Computed values

1. Ga4AlSb5 (space group R3m), T/K = 300: r²SCAN+rVV10 a-axis lattice thermal conductivity of a single 100 nm grain 10 W m-1 K-1, intragrain lattice thermal conductivity along b for a grain size of 100 nm 10 W m-1 K-1, phonon thermal conductivity in the c direction inside one 100 nm grain 6.1 W m-1 K-1